Ga2Cu5Pd (201) in Pbam was studied in r²SCAN, where its work function φ equals 4.8 eV.
Within r²SCAN, the (110) surface of Hf4N in Pm-3m (ending in Hf2N over 2 Hf) is found to have a work function φ of 3.1 eV.
Within r²SCAN, NiLuC2 (100) in Amm2 (spin-unpolarized) is found to have a work function φ of 3.4 eV.
Within r²SCAN, Zn4RhNiLa2 (001) in Amm2 (half a layer of La termination above 2 Zn and Ni) is found to have a work function φ of 2.9 eV.
AlZnAu2La (100) in I-4m2 (film 8.4 angstroms in thickness) was studied in PBEsol, where its work function φ equals 3.8 eV.
Within r²SCAN, the (10-11) surface of CaPt5 in P6/mmm (ending in half a plane of Pt over CaPt2) is found to have a work function φ of 4.6 eV.
Within rev-vdW-DF2, the (10-10) surface of MgSn5 in P-62m (4.9 Å film) is found to have a work function φ of 4.2 eV.
Within r²SCAN, Au2ThSi2 (101) in I4/mmm (Au termination above Si) is found to have a work function φ of 4.7 eV.
Within r2SCAN+SOC, the (100) surface of Y4SiSe3 in I4/mmm (5.7 Å film) is found to have a work function φ of 3.0 eV.
Co3TaTi2 (101) in P4/mmm (film 8.2 angstroms in thickness) was studied in r2SCAN+rVV10, where its work function φ equals 3.9 eV.
A (110) film of HfFeRhAl (about 9 Å thick, with In for the outermost Al) was studied in PBEsol, where its work function φ equals 4.3 eV.
Within r²SCAN, In3Se2S2 (40-1) in C2/m is found to have a work function φ of 4.3 eV.